Task: estimate the TPSS result for VSe (P63/mmc) (remark: not the ground state).
Answer: magnetic moment 2.73 μB per formula unit

Q: What does r²SCANh give for Ge5Si3 (P-43m)?
A: The magnetic moment is 0.00 μB per formula unit.

Task: estimate the r²SCAN+rVV10 result for As6GeOsRe2 (I4/mmm, tetragonal).
Answer: magnetic moment 0.00 μB per formula unit

Task: estimate the GGA-PBE result for AgAu4Cr (Cmc21, orthorhombic) (remark: another spin order may be lower).
Answer: magnetic moment 4.18 μB per formula unit

Q: What does MS1 give for CoMoPt2 (P4/mmm, tetragonal)?
A: The magnetic moment is 2.65 μB per formula unit.

Q: What does HSE give for O6RuSnSr2 (P4/mbm, tetragonal) (remark: another spin order may be lower)?
A: The magnetic moment is 2.0 μB per formula unit.

Q: What does r²SCAN+rVV10 give for Br3Pa (P-1, triclinic)?
A: The magnetic moment is 2.0 μB per formula unit.

Q: What does GGA-PBE give for CMn4Rh2 (Fd-3m, cubic) (remark: another spin order may be lower)?
A: The magnetic moment is 11.6 μB per formula unit.

Task: estimate the r²SCAN+U result for CoMnO6Se2 (P21/c, monoclinic).
Answer: magnetic moment 0.00 μB per formula unit

Task: estimate the r²SCAN result for Ca4CdIn3 (I4/mmm).
Answer: magnetic moment 0.00 μB per formula unit

Q: What does r²SCAN give for CCrHf2N2 (C2/m, monoclinic)?
A: The magnetic moment is 2.03 μB per formula unit.

Task: estimate the r²SCAN result for FeMn2Ni (I-4m2, tetragonal).
Answer: magnetic moment 10.77 μB per formula unit

Task: estimate the LDA result for Mn2PCl (P4mm).
Answer: magnetic moment 0.00 μB per formula unit

Q: What does r²SCAN give for Fe2GaTa (Fm-3m, cubic)?
A: The magnetic moment is 0.00 μB per formula unit.

Task: estimate the BEEF-vdW result for Mn3O8Ta2 (I41/a, tetragonal) (remark: in its own antiferromagnetic order).
Answer: magnetic moment 0.00 μB per formula unit

Q: What does GGA-PBEsol give for BrClH4O2V (Cm, monoclinic) (remark: not the ground state)?
A: The magnetic moment is 3.00 μB per formula unit.